First-principles data

C16H18Cl2N4 (P-1) by r²SCAN+rVV10 shifted to the HSE06 gap -> onset of direct absorption at 1 per μm 4.45 eV, theoretical onset above band gap 0.25 eV, onset of direct absorption at 10 per μm 5.22 eV, direct absorption at 589 nm 0.00 per μm, efficiency of an ideal solar cell 0.5 μm thick by direct absorption 0.0 %